Computed values

Cd3V4(PO4)6 in P-1 / r2SCAN+U / unit cell volume 452.1 Å³ / number of formula units Z 1 / volume per atom 12.22 Å³